Simulation summary

| Formula | Symmetry | Theory | Result |
|---|---|---|---|
| CsCu<sub>2</sub>Cl<sub>3</sub> | Cmcm, orthorhombic | PBEsol | cell volume V 611.5 Å³; number of atoms in the cell 24 |
| NaAg3TiS4 | P-43m | PBEsol | cell volume 209.1 Å³; number of atoms in the cell 9 |
| LaCo<sub>2</sub>Ga<sub>2</sub> | P4/nmm, tetragonal | HSE06 | unit-cell volume (10 atoms) 169.4 Å³ |
| TlIn<sub>3</sub>AsP<sub>3</sub> | Pmm2, orthorhombic | r2SCAN+rVV10 | cell volume V 212.3 Å³; number of atoms in the cell 8 |
| Ga<sub>2</sub>GeO<sub>5</sub> | P2/m, monoclinic | r²SCAN | volume of the unit cell (Z = 4) 335.0 Å³ |
| cesium arsenide (Cs<sub>3</sub>As) | P6<sub>3</sub>/mmc, hexagonal | r²SCAN | cell volume V (8 atoms) 390.6 Å³ |
| Li2AuCl3 | P-3m1 | r²SCAN | unit-cell volume (Z = 1) 110.6 Å³ |
| In<sub>4</sub>GaAlN<sub>6</sub> | Cm, monoclinic | GFN1-xTB (tight binding) | cell volume V (24 atoms) 373.1 Å³; volume per atom 15.55 Å³ |
| WC-type vanadium nitride | - | rSCAN | unit-cell volume (2 atoms) 17.01 Å³; volume per atom 8.507 Å³ |
| Ti<sub>3</sub>C<sub>2</sub>Si MAX phase | - | PBEsol | unit cell volume (Z = 2) 141.1 Å³; volume per atom 11.76 Å³ |
| SrGeAs<sub>2</sub> | I-42d, tetragonal | HSE06+D3 | unit cell volume (Z = 4) 401.6 Å³ |
| Al<sub>3</sub>GaS<sub>6</sub> | R3, rhombohedral | PBEsol | unit cell volume (hexagonal axes) 521.0 Å³; number of formula units Z 3; volume per atom 17.37 Å³ |